First-principles data

HSE06 predicts that V6NaO11 in No. 36 has a computed smallest valence-to-conduction band separation at the same k-point of 1.43 eV. r2SCAN gives NiCr3Sb4 in No. 164 a minimum Ni–Sb interatomic distance of 2.67 Å, a minimum Cr–Ni interatomic distance of 2.70 Å and a minimum Cr–Sb interatomic distance of 2.75 Å. r2SCAN+U gives Fe2P2O7 in No. 2 a molecular-field ordering temperature of 22 K and an asymptotic Curie temperature of 0.17 K. r2SCAN predicts that CoAgCa2F8 in No. 65 has a mean local plus induced spin moment per Co atom of 3.99 μB. r2SCAN+SOC gives Lu2AsTe in No. 164 an average DOS within approximately ±0.4 eV of the Fermi level of 0.363 states/eV per atom. r2SCAN+rVV10 shifted to the HSE06 gap gives K2CeAcTe4 in P2/m a n(0) of 2.25, an electronic part of the relative permittivity (ε_el) of 5.07, a RI at 589 nm of 2.38, a double refraction at long wavelengths of 0.118, an optical anisotropy Δn (589 nm) of 0.156 and an energy at which direct absorption first reaches 1 per micrometre of 3.32 eV. r2SCAN + SOC gives Ga2Ag2Te3S in No. 5 (remark: The undoped crystal's own electrons and holes change the coefficient by 10 μV/K or more up to 10¹⁸ per cm³ at 900 K, and the second set's often at heavier doping and lower temperature too. Those values hang on the gap, and on giving electrons and holes the same relaxation time. r2SCAN usually makes a gap too narrow. HSE06 gives these bands a gap of 1.32 eV) an intrinsic Seebeck coefficient at 600 K with DOS scattering of -723 uV/K and an intrinsic Seebeck coefficient at 900 K with DOS scattering of -482 uV/K. PET-OMat-S (machine-learned potential) predicts that Li5AgCu4 in Cmmm (remark: without LO-TO splitting) has an ω_max(Γ) of 438 cm⁻¹.